Co<sub>2</sub>FeTi<sub>3</sub> in P4/mmm, #123 was studied in r2SCAN+rVV10 (remark: doubtful), where its net moment equals 1.82 μB/formula unit.

Within LDA, Al<sub>3</sub>Ga<sub>3</sub>Mn<sub>2</sub> in C222, #21 (remark: another spin order may be lower) is found to have a net magnetisation per formula unit of 3.31 μB.

Within r2SCAN+U, CuCr2O4H in P-6m2 is found to have a magnetic moment of 0.00 μB per formula unit.

Within PBE+U, LiAgNiF4 in P4122 (remark: another spin order may be lower) is found to have a net moment per formula unit of 2.00 μB.

Within r2SCAN, AgNdO<sub>2</sub> in R-3m, #166 (remark: 4f moments left out) is found to have a net moment per formula unit of 0.00 μB.

Within r2SCAN, CdGa2SiP4 in I-42m is found to have a magnetic moment per formula unit of 0.00 μB.

AsGe<sub>2</sub>In<sub>4</sub>Mg<sub>2</sub>P<sub>7</sub> in Cm, #8 was studied in HSE06, where its total magnetic moment per formula unit equals 0.00 μB.

Within BEEF-vdW, Co<sub>3</sub>Mo<sub>4</sub>Rh<sub>8</sub>Ru in Cm, #8 (remark: another spin order may be lower) is found to have a net magnetic moment of 2.9 μB/formula unit.

Within r2SCAN, CrCs<sub>2</sub>H<sub>6</sub>Mg in P-3m1, #164 is found to have a magnetic moment per formula unit of 0.00 μB.

Within r2SCAN, PbFeIO6 in P312 is found to have a total magnetic moment of 0.00 μB/formula unit.

Th2Co7 in R-3m was studied in r2SCAN, where its magnetic moment equals 0.00 μB per formula unit.

Within r2SCAN+rVV10, BeRbSb in Pnma, #62 is found to have a net magnetisation per formula unit of 0.00 μB.

Bi<sub>2</sub>Ir<sub>3</sub>SSe in R3m, #160 was studied in r2SCAN, where its total spin moment equals 0.00 μB per formula unit.

FH<sub>7</sub>O<sub>2</sub>V<sub>4</sub> in P1, #1 was studied in HISS (remark: another spin order may be lower), where its magnetic moment equals 8.00 μB per formula unit.

Within v2-sregTM, HfTe<sub>4</sub>V<sub>2</sub> in C2/m, #12 (remark: not the ground state) is found to have a total magnetic moment of 4.55 μB/formula unit.

Mn$_3$ZnC in Pm$\bar{3}$m, cubic was studied in HSE06, where its total magnetic moment equals 11.01 μB per formula unit.

Br<sub>6</sub>SeTl<sub>2</sub> in I4/m, #87 was studied in r2SCAN+rVV10, where its net moment per formula unit equals 0.00 μB.

Ag<sub>2</sub>AlInO<sub>4</sub> in P-3m1, #164 was studied in r2SCAN, where its net magnetisation per formula unit equals 0.00 μB.

Within r2SCAN+rVV10, Co<sub>6</sub>IrNi<sub>5</sub> in Cmmm, #65 is found to have a net magnetic moment of 15.73 μB per formula unit.

Within r2SCAN+U, potassium manganate(VI) (K<sub>2</sub>MnO<sub>4</sub>) in Pnma, #62 (remark: the magnetic order is undecided) is found to have a magnetic moment per formula unit of 1.00 μB.

AgCsF<sub>2</sub> in I4/mcm, #140 was studied in r2SCAN+rVV10, where its net moment equals 0.00 μB/formula unit.

Cs<sub>2</sub>LiP<sub>7</sub> in P1, #1 was studied in r2SCAN, where its total magnetic moment equals 0.00 μB/formula unit.

Hf2In5C in R-3m was studied in r2SCAN+rVV10, where its total magnetic moment per formula unit equals 0.00 μB.

Within PBEsol, HfZrTaTiO8 in P2 (remark: another spin order may be lower) is found to have a total spin moment of 0.60 μB/formula unit.

Ta2BN in Cmcm was studied in r2SCAN, where its magnetic moment equals 0.00 μB/formula unit.

germanium(II) iodide (GeI<sub>2</sub>) in P-3m1, #164 was studied in r2SCAN+D4, where its net magnetisation equals 0.00 μB per formula unit.

H<sub>2</sub>Na<sub>4</sub>O<sub>4</sub> in I4/mmm, #139 was studied in r2SCAN+rVV10, where its net magnetisation equals 0.00 μB per formula unit.

copper(I) chromite (CuCrO<sub>2</sub>) in C2/m, #12 was studied in LDA+U, where its magnetic moment per formula unit equals 0.00 μB.

potassium tetrahydroborate (KBH<sub>4</sub>) in P6<sub>3</sub>mc, #186 was studied in r2SCAN, where its magnetic moment per formula unit equals 0.00 μB.

La<sub>3</sub>O<sub>8</sub>PbV in Cmcm, #63 was studied in PBE+U, where its net magnetic moment equals 0.00 μB/formula unit.

AsCrOSi in Pmma, #51 was studied in SOGGA11 (remark: another spin order may be lower), where its net magnetisation per formula unit equals 2.53 μB.

Ca<sub>3</sub>Hg<sub>4</sub>Po in R-3m, #166 was studied in r2SCAN, where its total magnetic moment equals 0.00 μB/formula unit.